At the DFT-r2SCAN level, TaNO [C2/m] (-2.4% biaxial strain in the (001) plane) shows a strain energy of 24.38 meV atom⁻¹ and a direction-averaged in-plane stress σ<sub>ip</sub> (positive for tension) of -12.21 GPa.
According to DFT-r2SCAN, monoclinic Na<sub>3</sub>PuV<sub>2</sub>Se<sub>6</sub> [#12] has a vanadium electric field gradient (V<sub>zz</sub>) of -0.33 ×10²¹ V/m², a η of the EFG at V of 0.27, a V quadrupolar coupling constant C<sub>Q</sub> (absolute value) of 0.419 MHz and a highest NQR transition frequency for V of 0.089 MHz.
At the DFT-r2SCAN level, Gd3CuSiS7 [P63] (at 300 K) shows a median phonon mean free path for heat conduction of 52 nm, a median group speed of heat-conducting phonon modes of 2.4 km s⁻¹ and a median τ of heat-carrying phonons of 19 ps.
At the DFT-r2SCAN level, tetragonal SrCuAl [#129] shows a L* of 85, a CIE a* of 0.00, a b* value of 8 and a chroma C* of 8.
According to DFT-r2SCAN, trigonal SrOsTeO<sub>6</sub> [#149] has a ΔE to next VB (same spin) of 0.62 eV.
At the DFT-r2SCAN level, Sc2Zr4In3N3 [C2/c] shows a mean atomic volume of 17.4 A^3/atom.
According to r²SCAN+U, monoclinic Rb<sub>2</sub>Ni(SeO<sub>4</sub>)<sub>2</sub>·6H<sub>2</sub>O [#14] has a formation energy relative to the convex hull of 0.0 meV atom⁻¹ and a volumetric mass density of 2.91 g/cc.
At the DFT-r2SCAN level, cubic Mg<sub>2</sub>RuH<sub>6</sub> [#225] shows a K<sub>0</sub> of 81 GPa.
According to r²SCAN with HSE06 band edges, La on Ba's site in Ba2Ge [Pnma] (site 4c at 0.15 0.25 0.58) (remark: further charges may be stable) has a transition level ε(+/0) measured from the VBM of 0.31 eV and a transition level ε(+/0) measured down from the CBM of 0.00 eV.
At the r²SCAN + spin-orbit coupling level, tetragonal NbMn<sub>3</sub>Rh<sub>4</sub> [#123] shows a Nb orbital moment for magnetization along the c axis of 0.000 μ_B and an orbital moment μ<sub>L</sub> of Nb for spins parallel to the a axis of -0.003 μ_B.
According to r²SCAN+rVV10, an orthorhombic PtSi (100)/monoclinic NdS<sub>2</sub> (100) junction (remark: this method failed a lab check: work of separation) has an interface separation energy of 1.05 J/m².
According to r²SCAN shifted to the HSE06 gap, cubic CdPuF<sub>6</sub> [#225] has a direct absorption onset at α = 10 μm⁻¹ of 7.08 eV, a direct absorption coefficient at 589 nm of 0.00 per μm and an ideal solar conversion efficiency of a 0.5 micron thick PV cell without phonon-assisted absorption of 0.0 %.
At the DFT-r2SCAN level, Sr2Mg3Zn [R-3m] shows a reflectivity (450 nm) of 55 %, a reflectivity (550 nm) of 75 %, a reflectivity (633 nm) of 80 % and a reflectivity (650 nm) of 80 %.
At the r²SCAN + spin-orbit coupling level, p-type carriers in olivine-type Mg<sub>2</sub>SnS<sub>4</sub> shows a Seebeck coefficient α for a doping density of 1e+18/cm³ at 900 K of 782 μV/K, a Seebeck coefficient α for a doping density of 1e+19/cm³ at 900 K of 584 μV/K, a Seebeck coefficient α for a doping density of 1e+20/cm³ at 900 K of 386 μV/K and a Seebeck coefficient α for a doping density of 1e+21/cm³ at 900 K of 193 μV/K.
According to r²SCAN+rVV10, hexagonal CsLuS<sub>2</sub> [#194] (for T = 300 K) has a frequency at 50% cumulative lattice thermal conductivity for 100 nm grains of 63 cm⁻¹ and a frequency at 90% cumulative lattice thermal conductivity for 100 nm grains of 114 cm⁻¹.
At the DFT-r2SCAN level, orthorhombic Ti<sub>3</sub>TaNb<sub>2</sub>Ge<sub>4</sub> [#38] shows a calculated band gap E<sub>g</sub> of 0.00 eV.
According to DFT-r2SCAN, monoclinic La<sub>3</sub>Ga<sub>2</sub>Si<sub>4</sub> [#12] has a La 5d projected DOS at the Fermi level (states/eV per La atom) of 0.47, a La 4f projected DOS at the Fermi level (states/eV per La atom) of 0.18, a Ga 4s projected DOS at the Fermi level (states/eV per Ga atom) of 0.074, a Ga 4p projected DOS at the Fermi level (states/eV per Ga atom) of 0.27 and a Si 3p projected DOS at the Fermi level (states/eV per Si atom) of 0.23.
According to DFT-r2SCAN, AlVO4 [Cmcm] has a per-axis rms displacement of Al atoms from equilibrium at 0 K of 0.044 angstrom, a per-axis rms displacement of V atoms from equilibrium at 0 K of 0.035 angstrom and a per-axis rms displacement of O atoms from equilibrium at 0 K of 0.054 angstrom.
According to DFT-HSE06, rhombohedral Rb<sub>2</sub>CdSnCl<sub>6</sub> [#148] has a calculated band gap E<sub>g</sub> of 2.96 eV.
According to DFT-r2SCAN, monoclinic Zr<sub>2</sub>Ti<sub>2</sub>Co<sub>2</sub>In<sub>5</sub> [#10] has a mean Bader charge on zirconium atoms of 1.34 e, a mean Bader charge on titanium atoms of 1.18 e, a mean Bader charge on cobalt atoms of -1.30 e and a mean Bader charge on indium atoms of -0.49 e.
At the r²SCAN+U level, tetragonal FeTaO<sub>4</sub> [#109] shows a total magnetic moment per atom of 0.00 μB/atom.
At the DFT-r2SCAN level, cubic Sc<sub>6</sub>TaSbO<sub>2</sub> [#225] shows a volumetric mass density of 5.774 g/cc, an average distance from each atom to its closest neighbor of 2.398 angstrom, a lattice constant a of 8.859 angstrom and a mean bond length between the Sb site and its 12 nearest neighbours of 3.132 angstrom.
According to DFT-r2SCAN, tetragonal Sc<sub>5</sub>Ni<sub>4</sub>Cu [#123] has a Sc 3d projected DOS at the Fermi level (states/eV per Sc atom) of 0.61, a Ni 3d projected DOS at the Fermi level (states/eV per Ni atom) of 0.49 and a Cu 3d projected DOS at the Fermi level (states/eV per Cu atom) of 0.11.
At the DFT-HSE06 level, In on P's site in wurtzite InP [P63mc] shows a transition level ε(-/2-) measured from the VBM of 1.37 eV and a transition level ε(-/2-) measured down from the CBM of 0.10 eV.